Computed values

compound  symmetry  case  method  bulk modulus [GPa]
tetragonal GaSc2N3  I4/mmm  -  PBEsol  211
orthorhombic Lu2SrSe4  Pnma  -  r2SCAN+rVV10  62
Cs2NiPd2Se4  Fmmm  -  SevenNet-0 (machine-learned potential)  15
orthorhombic Fe5Ta4Si3  Amm2  NM calculation  PBE  246